a search for hops corrected in HSE06 (with a learned potential, which alone relaxed some or all structures) predicts that trirutile-type Ta2MgO6 has a migration barrier for interstitial H in all three directions, by HSE06 of 0.969 eV.